{"formula": "Zr6CoSn2", "sg": "P-62m, #189", "xc": "r²SCAN", "reflectance dip wavelength [nm]": 390, "dip reflectivity R_dip [%]": 44}